Computed values

Y₂MgZrO₆ (yttrium magnesium zirconium oxide) [P2₁/c, #14] was studied in r²SCAN shifted to the HSE06 gap, where its lowest photon energy with direct absorption coefficient α_dir ≥ 1 μm⁻¹ equals 6.40 eV, its calculated E_onset − Eg equals 0.28 eV, its lowest photon energy with direct absorption coefficient α_dir ≥ 10 μm⁻¹ equals 6.63 eV, its coefficient of direct absorption for 589 nm light equals 0.00 per μm and its ideal PCE at 0.5 μm absorber thickness (direct transitions only) equals 0.0 %. Within r²SCAN+rVV10 shifted to the HSE06 gap, B₂O₆SnTl₂ [R3̄m, #166] is found to have a lowest photon energy with direct absorption coefficient α_dir ≥ 1 μm⁻¹ of 5.32 eV, a calculated E_onset − Eg of 0.66 eV, a lowest photon energy with direct absorption coefficient α_dir ≥ 10 μm⁻¹ of 5.36 eV, a coefficient of direct absorption for 589 nm light of 0.00 per μm and an ideal PCE at 0.5 μm absorber thickness (direct transitions only) of 0.0 %. Within r²SCAN+U shifted to the HSE06 gap, MnO₆Sb₂Te [C2/c, #15] is found to have a lowest photon energy with direct absorption coefficient α_dir ≥ 1 μm⁻¹ of 3.77 eV, a calculated E_onset − Eg of 0.55 eV, a lowest photon energy with direct absorption coefficient α_dir ≥ 10 μm⁻¹ of 4.57 eV, a coefficient of direct absorption for 589 nm light of 0.00 per μm and an ideal PCE at 0.5 μm absorber thickness (direct transitions only) of 1.2 %. RbTl₃I₄ (rubidium thallium iodide) [Cmmm, #65] was studied in r²SCAN+rVV10 shifted to the HSE06 gap, where its lowest photon energy with direct absorption coefficient α_dir ≥ 1 μm⁻¹ equals 3.11 eV, its calculated E_onset − Eg equals 0.18 eV, its lowest photon energy with direct absorption coefficient α_dir ≥ 10 μm⁻¹ equals 3.77 eV, its coefficient of direct absorption for 589 nm light equals 0.00 per μm and its ideal PCE at 0.5 μm absorber thickness (direct transitions only) equals 3.8 %. C₁₃H₁₈N₂O₄S [P1̄, #2] was studied in r²SCAN+rVV10 shifted to the HSE06 gap, where its lowest photon energy with direct absorption coefficient α_dir ≥ 1 μm⁻¹ equals 4.85 eV, its calculated E_onset − Eg equals 0.01 eV, its lowest photon energy with direct absorption coefficient α_dir ≥ 10 μm⁻¹ equals 4.90 eV, its coefficient of direct absorption for 589 nm light equals 0.00 per μm and its ideal PCE at 0.5 μm absorber thickness (direct transitions only) equals 0.0 %. Within r²SCAN+rVV10 shifted to the HSE06 gap, Cs2NaLiTe2 [Ibam] is found to have a lowest photon energy with direct absorption coefficient α_dir ≥ 1 μm⁻¹ of 3.15 eV, a calculated E_onset − Eg of 0.13 eV, a lowest photon energy with direct absorption coefficient α_dir ≥ 10 μm⁻¹ of 3.69 eV, a coefficient of direct absorption for 589 nm light of 0.00 per μm and an ideal PCE at 0.5 μm absorber thickness (direct transitions only) of 3.0 %. CsYCrCl₆ (cesium yttrium chromium chloride) [C2, #5] was studied in r²SCAN+U+rVV10 shifted to the HSE06 gap, where its lowest photon energy with direct absorption coefficient α_dir ≥ 1 μm⁻¹ equals 3.47 eV, its calculated E_onset − Eg equals 0.06 eV, its lowest photon energy with direct absorption coefficient α_dir ≥ 10 μm⁻¹ equals 6.21 eV, its coefficient of direct absorption for 589 nm light equals 0.00 per μm and its ideal PCE at 0.5 μm absorber thickness (direct transitions only) equals 0.3 %. Within r²SCAN shifted to the HSE06 gap, CsNbO₈P₂ [P2₁/c, #14] is found to have a lowest photon energy with direct absorption coefficient α_dir ≥ 1 μm⁻¹ of 5.19 eV, a calculated E_onset − Eg of 0.00 eV, a lowest photon energy with direct absorption coefficient α_dir ≥ 10 μm⁻¹ of 5.45 eV, a coefficient of direct absorption for 589 nm light of 0.00 per μm and an ideal PCE at 0.5 μm absorber thickness (direct transitions only) of 0.0 %.